Calculated properties

Compound; Symmetry; Theory; Result
Ag₂TeO₅; Cc; r2SCAN; "C11 148 GPa; C12 61.0 GPa; C13 94.9 GPa; C22 173 GPa; C23 25.2 GPa; C33 142 GPa"
Sc₆As₃SeS₂; C2/m; r2SCAN; "C11 203 GPa; C12 36.1 GPa; C13 38.1 GPa; C22 174 GPa; C23 71.2 GPa; C33 169 GPa"
Ba₃Pt₂Zn₂; Immm; r2SCAN; "C44 18.7 GPa; C55 14.0 GPa; C66 15.6 GPa"
Y₄Al₄O₁₁; P1; r2SCAN; "C11 349 GPa; C12 115 GPa; C13 137 GPa; C22 263 GPa; C23 122 GPa; C33 342 GPa"
SrLaAsS; R3m; r2SCAN+rVV10; "C11 110 GPa; C12 32.2 GPa; C13 38.8 GPa; C33 91.3 GPa; C44 45.2 GPa; C14 11.4 GPa"
wurtzite LaN; P63mc; r2SCAN; "C11 131 GPa; C12 101 GPa; C13 80.5 GPa; C33 81.1 GPa; C44 40.2 GPa"
Sc4NiPt2Ag; R-3m; r2SCAN; "C11 188 GPa; C12 99.9 GPa; C13 92.7 GPa; C33 184 GPa; C44 36.4 GPa; C14 -6.0 GPa"
InPSe₂S₂; C2; r2SCAN+rVV10; "C44 20.4 GPa; C55 16.1 GPa; C66 23.2 GPa; C15 -3.6 GPa; C25 -1.3 GPa; C35 -2.0 GPa"
CuCd₂(PO₄)₂; P1̄; r2SCAN; "C11 139 GPa; C12 66.5 GPa; C13 64.1 GPa; C22 120 GPa; C23 73.5 GPa; C33 140 GPa"
SrMgAl₂Sn; Imm2; r2SCAN; "C11 88.2 GPa; C12 28.4 GPa; C13 30.9 GPa; C22 77.2 GPa; C23 30.3 GPa; C33 95.7 GPa"
Sm3CuSnS7; P63; r2SCAN; "C11 114 GPa; C12 37.9 GPa; C13 50.1 GPa; C33 63.2 GPa; C44 33.0 GPa"
V₃Ni₂Rh₃; Immm; r2SCAN; "C11 336 GPa; C12 205 GPa; C13 183 GPa; C22 295 GPa; C23 183 GPa; C33 320 GPa"
akimotoite (MgSiO3); R-3; r2SCAN; C15 27.9 GPa
(H₃O)HSO₄; P2₁/c; r2SCAN+rVV10; "C44 20.9 GPa; C55 11.1 GPa; C66 7.2 GPa; C15 8.5 GPa; C25 -1.8 GPa; C35 -2.0 GPa"
CrO₃; Ama2; r2SCAN+rVV10 and r2SCAN; "C11 110 GPa; C12 12.1 GPa; C13 9.7 GPa; C22 23.7 GPa; C23 14.2 GPa; C33 29.8 GPa"
Cs2Cu(SeO4)2·4H2O; P21/c; r2SCAN; "C44 11.5 GPa; C55 12.4 GPa; C66 8.5 GPa; C15 1.2 GPa; C25 -4.8 GPa; C35 -7.9 GPa"
Sr₂La₄As₃O₂; I4/mmm; r2SCAN+rVV10; "C11 122 GPa; C12 54.8 GPa; C13 35.5 GPa; C33 126 GPa; C44 31.9 GPa; C66 38.2 GPa"
La8PdAg2; C2/m; r2SCAN; C46 1.7 GPa
Y₅As₄S; Immm; r2SCAN; "C11 159 GPa; C12 27.6 GPa; C13 65.4 GPa; C22 203 GPa; C23 27.4 GPa; C33 157 GPa"
Hf₂CoSi₂; C2/m; r2SCAN; "C44 126 GPa; C55 112 GPa; C66 126 GPa; C15 -4.7 GPa; C25 6.1 GPa; C35 7.4 GPa"
RhPt2; I4/mmm; r2SCAN; "C11 417 GPa; C12 141 GPa; C13 201 GPa; C33 337 GPa; C44 114 GPa; C66 65.6 GPa"
Pd₃AuO₆; Cmmm; r2SCAN; "C11 231 GPa; C12 160 GPa; C13 116 GPa; C22 334 GPa; C23 158 GPa; C33 284 GPa"
La₃Mg₂Ga; Cmmm; r2SCAN; "C44 36.9 GPa; C55 35.2 GPa; C66 11.5 GPa"
MgIn₂Te₂Se₂; C2; r2SCAN+rVV10; "C11 67.4 GPa; C12 26.4 GPa; C13 10.6 GPa; C22 40.7 GPa; C23 23.5 GPa; C33 44.7 GPa"